DFT results

YCoC (space group Pmmm); DFT-r2SCAN; percentage of the positive CTE contribution offset by negative-Grüneisen modes at 300 K (r2SCAN) 6 %; fully quasi-harmonic mean linear thermal expansivity at T = 300 K computed with r2SCAN 6.0 ×10⁻⁶ K⁻¹
NiAs-type barium monoxide (space group P63/mmc, hexagonal); DFT-r2SCAN; percentage of the positive CTE contribution offset by negative-Grüneisen modes at 300 K (r2SCAN) 0.00 %; fully quasi-harmonic mean linear thermal expansivity at T = 300 K computed with r2SCAN 17.6 ×10⁻⁶ K⁻¹; thermal pressure slope ΔPth/ΔT from 300 to 1000 K (r2SCAN) 3.64 MPa/K; vs expt.: BaO (Fm-3m): linear thermal expansion coefficient 17.8 10⁻⁶/K (mean)